{"compound": "mooihoekite Cu9Fe9S16", "method": "r2SCAN meta-GGA", "remark": "the magnetic order is undecided", "net moment [μB/formula unit]": 3.17}
{"compound": "Lu2Pt2Al", "space_group": "No. 71", "method": "r2SCAN meta-GGA", "net moment [μB per formula unit]": 0.00}
{"compound": "Ta2V3Ru", "space_group": "No. 166", "method": "r2SCAN meta-GGA", "net moment per formula unit [μB]": 0.00}
{"compound": "AlTiNS2", "space_group": "No. 59", "method": "r2SCAN+rVV10", "magnetic moment [μB per formula unit]": 0.00}
{"compound": "Na2Ti2As2O", "space_group": "No. 139", "method": "optB88-vdW", "total spin moment [μB/formula unit]": 0.00}
{"compound": "Tl2Ti4O9", "space_group": "C2/m", "method": "r2SCAN meta-GGA", "magnetic moment [μB/formula unit]": 0.00}
{"compound": "NiCoGeO4", "space_group": "No. 74", "method": "r2SCAN+U", "magnetic moment [μB per formula unit]": 0.00}
{"compound": "Sr2YBiSe5", "space_group": "No. 62", "method": "r2SCAN meta-GGA", "net moment [μB per formula unit]": 0.00}
{"compound": "Ba3Al2Ge2", "space_group": "No. 71", "method": "r2SCAN meta-GGA", "total spin moment [μB/formula unit]": 0.00}
{"compound": "La4Ge3", "space_group": "No. 220", "method": "r2SCAN+rVV10", "magnetic moment per formula unit [μB]": 0.00}
{"compound": "PbTi2O6", "space_group": "No. 162", "method": "B3LYP", "total spin moment [μB per formula unit]": 0.00}
{"compound": "RbEuO2", "space_group": "No. 166", "method": "GGA-PBEsol", "net magnetic moment [μB/formula unit]": 6.0}
{"compound": "CaNi12", "space_group": "No. 139", "method": "r2SCAN meta-GGA", "total magnetic moment [μB/formula unit]": 7.9}
{"compound": "Sr2ZnN2", "space_group": "No. 139", "method": "r2SCAN+rVV10", "net magnetic moment per formula unit [μB]": 0.00}
{"compound": "ScSn2Bi3", "space_group": "No. 166", "method": "r2SCAN+rVV10", "total magnetic moment [μB per formula unit]": 0.00}
{"compound": "PtPdNiGa", "space_group": "No. 47", "method": "r2SCAN meta-GGA", "net magnetic moment per formula unit [μB]": 0.86}
{"compound": "CsRbPtAs2", "space_group": "No. 63", "method": "r2SCAN+rVV10", "total magnetic moment [μB per formula unit]": 0.00}
{"compound": "SrOsF6", "space_group": "No. 148", "method": "r2SCAN meta-GGA", "remark": "another spin order may be lower", "net moment per formula unit [μB]": 2.0}
{"compound": "Mn2FeSSe2", "space_group": "No. 156", "method": "DFT-LDA", "remark": "another spin order may be lower", "total spin moment per formula unit [μB]": 9.26}
{"compound": "TiPd4Ni3Ge4", "space_group": "P-42m", "method": "HSE06 hybrid DFT", "remark": "another spin order may be lower", "net magnetic moment per formula unit [μB]": 2.72}
{"compound": "Ba3B17O4", "space_group": "No. 31", "method": "r2SCAN meta-GGA", "magnetic moment [μB per formula unit]": 0.00}
{"compound": "MnFeS2", "space_group": "P-4m2", "method": "HSE06 hybrid DFT", "magnetic moment per formula unit [μB]": 7.00}
{"compound": "Ti2VZnN", "space_group": "No. 123", "method": "r2SCAN meta-GGA", "total magnetic moment [μB per formula unit]": 0.00}
{"compound": "CoNiSi", "space_group": "No. 216", "method": "DFT-LDA", "remark": "doubtful; another spin order may be lower", "magnetic moment [μB/formula unit]": 0.96}
{"compound": "ScHf2TiP4", "space_group": "No. 10", "method": "r2SCAN meta-GGA", "net magnetic moment [μB/formula unit]": 0.00}
{"compound": "Co2NiZnN", "space_group": "No. 123", "method": "HSE06 hybrid DFT", "net magnetic moment [μB per formula unit]": 3.15}
{"compound": "Co2GeSi", "space_group": "No. 11", "method": "GGA-PBE", "net moment per formula unit [μB]": 0.33}
{"compound": "Tl4SnSe3", "space_group": "No. 140", "method": "r2SCAN+rVV10", "total spin moment [μB per formula unit]": 0.00}
{"compound": "VP2O6F2", "space_group": "No. 147", "method": "HSE06+D3(BJ)", "remark": "another spin order may be lower", "total spin moment [μB per formula unit]": 1.00}
{"compound": "Ti2Rh", "space_group": "I4/mmm", "method": "r2SCAN meta-GGA", "magnetic moment [μB/formula unit]": 0.00}
{"compound": "BiPdSe", "space_group": "No. 216", "method": "r2SCAN+rVV10", "total spin moment [μB/formula unit]": 0.00}
{"compound": "Cr3Fe3Ir2N2", "space_group": "Fmmm", "method": "GGA-PBEsol", "remark": "doubtful; another spin order may be lower", "magnetic moment per formula unit [μB]": 2.49}